| compound | space group | system | method | remark | formation energy [eV atom⁻¹] | experiment |
|---|---|---|---|---|---|---|
| Cd4I5Br3 | Pm, monoclinic | - | PET-OMAD-S+D3(BJ) (machine-learned potential) | - | -0.9 | - |
| ZrCo6Si6 | P6/mmm, hexagonal | - | LAK | doubtful: it includes the strain energy of another functional's geometry | -0.3 | - |
| YRhPd4 | Cmmm, orthorhombic | - | r²SCAN | - | -0.5 | - |
| Ca2YCu2 | P4/mbm, tetragonal | - | r²SCAN | - | -0.1 | - |
| RbAu3S2 | P-3m1, trigonal | - | r²SCAN | - | -0.5 | - |
| BeZnGe2As4 | I-4, tetragonal | - | WC | - | -0.1 | - |
| SrYCuSeS2 | Cmcm, orthorhombic | - | r²SCAN | - | -1.9 | - |
| TiSbO2 | C2221, orthorhombic | - | r2SCAN+U+rVV10 | - | -2.4 | - |
| Ti2Rh9Sn | P4/mmm, tetragonal | - | r²SCAN | - | -0.5 | - |
| Cu3Au-type SnNi3 | - | - | r2SCAN+rVV10 | - | -0.2 | SnNi3 (LT, P63/mmc): formation enthalpy = -99.6 kJ/mol (298 K, nominal composition Ni0.74Sn0.26, tin solution calorimetry) |
| HfTeS | Aem2 | - | r2SCAN+rVV10 | - | -1.4 | - |
| BaCu4As2 | R-3m, rhombohedral | - | rev-vdW-DF2 | - | -0.4 | - |
| Fe0.5Co1.5MnAl | Fm-3m, cubic | random mixed crystal | r²SCAN | - | -0.3 | - |
| Sr3DyO4 | C2/m, monoclinic | - | r2SCAN+rVV10 | - | -3.1 | - |
| LaCu2PuO2Te2 | P4mm, tetragonal | - | r²SCAN | - | -1.9 | - |
| CsTlB2I8 | R-3 | - | r2SCAN+rVV10 | - | -0.5 | - |
| V5S8 | P2/m, monoclinic | spin polarisation off | r²SCAN | - | -1.0 | - |
| MoOBr2I2 | C2/m, monoclinic | - | HSE | doubtful: it includes the strain energy of another functional's geometry | -0.7 | - |
| KPdHCl6 | P-1, triclinic | - | r2SCAN+rVV10 | - | -1.0 | - |
| MgHgCd2Se4 | I-42m, tetragonal | - | r2SCAN+rVV10 | - | -0.8 | - |
| CsVO3 | Pbcm, orthorhombic | - | GGA-PBE | it relaxed far from the starting structure | -2.4 | - |
| Ti4Ru5Ge | P4/mmm, tetragonal | - | r²SCAN | - | -0.7 | - |
| Ce2Ga2IBr | P3m1, trigonal | - | r2SCAN+rVV10 | - | -1.3 | - |
| RbKHgZnAs2 | P3m1 | - | r2SCAN+rVV10 | - | -0.5 | - |